DFT results

When conduction electrons in monoclinic RbBiSiS4 in P21/c is calculated with r²SCAN with spin–orbit coupling, the Seebeck coefficient at 300 K and a carrier concentration of 1e+18 cm⁻³ is -553 uV/K, the Seebeck coefficient at 300 K and a carrier concentration of 1e+19 cm⁻³ is -356 uV/K, the Seebeck coefficient at 300 K and a carrier concentration of 1e+20 cm⁻³ is -166 uV/K and the Seebeck coefficient at 300 K and a carrier concentration of 1e+21 cm⁻³ is -28 uV/K. When electrons in Ag2HgGeS4 in Pc is calculated with r²SCAN with spin–orbit coupling (remark: The undoped crystal's own electrons and holes change the coefficient by 10 μV/K or more up to 10¹⁸ per cm³ at 900 K, and the second set's often at heavier doping and lower temperature too. Those values hang on the gap, and on giving electrons and holes the same relaxation time. r2SCAN usually makes a gap too narrow. HSE06 gives these bands a gap of 1.54 eV), the Seebeck coefficient at 300 K and a carrier concentration of 1e+18 cm⁻³ is -242 uV/K, the Seebeck coefficient at 300 K and a carrier concentration of 1e+19 cm⁻³ is -88 uV/K and the Seebeck coefficient at 300 K and a carrier concentration of 1e+20 cm⁻³ is -26 uV/K.